r2SCAN meta-GGA predicts that BaAg2O2 (I41/amd) has a computed minimum direct band gap of 2.17 eV.
rVV10 gives rhombohedral SnAsS<sub>3</sub> (R-3) a volume per atom of 26.0 Å³/atom.
r²SCAN+rVV10 gives monoclinic Ba<sub>2</sub>GeAsN (P2<sub>1</sub>/m) an energy above the convex hull of 95 meV atom⁻¹, a cohesive energy of 4.20 eV per atom and a ρ of 5.48 g cm⁻³.
r2SCAN meta-GGA predicts that tetragonal Fe<sub>4</sub>Pd<sub>15</sub>Te (P4/mmm) has a net spin moment of 0.91 Bohr magnetons per atom.
r²SCAN+rVV10 predicts that triclinic CeAuI<sub>6</sub> (P-1) has a volume per atom of 40.9 Å³/atom.
r²SCAN and HSE06 predicts that tetragonal Gd<sub>2</sub>MoO<sub>6</sub> (I-42m) (remark: signs depend on the cell's orientation) has a piezoelectric stress coefficient e<sub>14</sub> of -0.76 C/m2 and a piezoelectric stress coefficient e<sub>36</sub> of -0.19 C/m2.
DD-PBE0 gives rhombohedral Li<sub>3</sub>MoO<sub>3</sub>F<sub>3</sub> (R3) a computed band gap E<sub>g</sub> of 7.55 eV.
r²SCAN+U+rVV10 predicts that trigonal MnInPuCl<sub>6</sub> (P-31c) has a modulus of the Mn atomic spin moment with SO coupling of 4.49 μ_B and a modulus of the Pu atomic spin moment with SO coupling of 4.55 μ_B.